At the AM05 level, CsTmCdTe₃ (Cmcm, no. 63) shows a conventional cell volume (Z = 4) of 887.8 Å³.
According to r2SCAN, Ga₂Al₂N₃Sb (Pm, no. 6) has a unit cell volume (Z = 1) of 118.9 Å³ and a volume per atom of 14.86 Å³.
According to PBE, zinc blende HgSe has a unit cell volume of 245.3 Å³ and a number of atoms in the cell of 8.
According to r2SCAN+U, Ni2FeF7 (P-1) has a volume of the unit cell (Z = 8) of 924.8 Å³.
According to PBE, ScV₅Si₅ (C2/m, no. 12) has a volume of the conventional unit cell of 605.9 Å³, a number of atoms in the cell of 44 and a volume per atom of 13.77 Å³.
According to r2SCAN, BaSrZrO4 (I4mm) has a unit cell volume of 226.9 Å³ and a number of atoms in the cell of 14.
At the r2SCAN+rVV10 level, AgInSnS4 (Imma) shows a unit cell volume of 625.5 Å³ and a number of atoms in the cell of 28.
According to r2SCAN, WNi7 (P-6m2) has a unit-cell volume of 88.51 Å³ and a number of atoms in the cell of 8.